Formula; Symmetry; Functional; B0 [GPa]
Ag2GaSe3; Cc; r²SCAN+rVV10; 60
SrNiSn2Ge; I4mm; r²SCAN; 70
CaMgSn2; P4/mmm; r²SCAN; 46
Rh3Pt5Zn4; P4/mmm; r²SCAN; 223
CrMn2GeN; I4/mcm; r²SCAN; 100
Pd5CuAl6; Cmmm; r²SCAN; 165
BeWN2; P63mc; r²SCAN+rVV10; 311
Zr3Ni; Cmcm; r²SCAN; 107
VO2(OH) (metavanadic acid); P-1; r²SCAN+U+rVV10; 39
In2GeTe; I-42d; PET-MAD-S 1.6 (machine-learned potential); 45
Sr2ZrPt4Ga3; P-4m2; r²SCAN; 93
LaNbSi; P4/nmm; r²SCAN; 63
Zr2FeSi3; P63/mmc; MACE-MPA-0 (machine-learned potential); 166
FePtCoNi5; P4/mmm; SevenNet-0 (machine-learned potential); 213
Ti6Si2S; P-62m; r²SCAN; 154
CoPt2; Cmcm; r²SCAN; 230